Calculated properties

* brucite-type H2FeO2: rVV10 volume of the conventional unit cell (5 atoms) 41.69 Å³, volume per atom 8.338 Å³
* orthorhombic La2CdAl3 [Pmm2]: GGA-PBEsol cell volume V (12 atoms) 287.9 Å³
* triclinic Rh2Te5 [P-1]: r²SCAN+rVV10 cell volume (28 atoms) 681.8 Å³, volume per atom 24.35 Å³
* Bi2Sb2SeTe5 [Pm]: TPSS volume of the conventional unit cell (10 atoms) 338.2 Å³
* trigonal Mn4Hg2S5Se [P3m1]: r²SCAN cell volume 289.4 Å³, number of formula units Z 1
* trigonal LiSc2Au3 [P-3m1]: r²SCAN unit cell volume (12 atoms) 218.2 Å³, volume per atom 18.18 Å³
* rhombohedral V6AlN [R-3]: SevenNet-0 (machine-learned potential) volume of the unit cell (hexagonal axes) 310.5 Å³, number of formula units Z 3
* rhombohedral Mg5Se4Te [R3m]: PET-MAD-S 1.6 (machine-learned potential) unit cell volume (hexagonal axes) 832.2 Å³, number of formula units Z 3, volume per atom 27.74 Å³
* monoclinic Ti5Mn3Ge4 [C2/m]: PET-OMat-S (machine-learned potential) volume of the conventional unit cell (Z = 2) 357.0 Å³
* tetragonal ZrNbF6 [I4/mmm]: GGA-PBEsol volume of the unit cell 282.2 Å³, number of atoms in the cell 16
* PbSbAsO6 [P312]: r²SCAN volume of the conventional unit cell 122.4 Å³, number of atoms in the cell 9
* hexagonal BaSr5Zr6O18 [P-6m2]: GGA-PBEsol cell volume V (Z = 1) 441.8 Å³, volume per atom 14.72 Å³
* BiPS4 [Ibca]: RPBE (remark: it relaxed far from the starting structure) cell volume 2998 Å³, number of formula units Z 16
* rock-salt PbSe [Fm-3m]: GGA-PBEsol unit-cell volume 227.3 Å³, number of formula units Z 4, volume per atom 28.41 Å³
* monoclinic Rb2KPuBr6 [P21/c]: r²SCAN+rVV10 unit cell volume 747.0 Å³, number of atoms in the cell 20, volume per atom 37.35 Å³
* tetragonal Co2Ni5Al [I4/mmm]: r²SCAN unit cell volume 172.8 Å³, number of atoms in the cell 16, volume per atom 10.80 Å³